{"formula": "CeSiBO5", "sg": "P31", "xc": "r²SCAN+U", "ratio of bulk to shear moduli (K/G)": 2.12, "speed of sound (longitudinal) [km/s]": 7.32, "transverse wave speed cT [km/s]": 3.94, "mean sound speed [km/s]": 4.40, "Debye characteristic temperature [K]": 583, "minimal lattice thermal conductivity (k_min) [W m⁻¹ K⁻¹]": 1.7}
{"formula": "Ag2Al13", "sg": "P-1", "xc": "DFT-r2SCAN", "remark": "metallic, and in good metals electrons carry most of the heat", "ratio of bulk to shear moduli (K/G)": 2.64, "speed of sound (longitudinal) [km/s]": 6.04, "transverse wave speed cT [km/s]": 3.03, "mean sound speed [km/s]": 3.40, "Debye characteristic temperature [K]": 400, "minimal lattice thermal conductivity (k_min) [W m⁻¹ K⁻¹]": 1.1}